Calculated properties

r2SCAN+rVV10 run on orthorhombic KSnCl₃ (potassium trichlorostannate) (Pnma) finished: total spin moment = 0.00 μB/formula unit
DFT-r2SCAN run on tetragonal Ba₂Sr₂Sb₂O (I4/mmm) finished: net moment = 0.00 μB per formula unit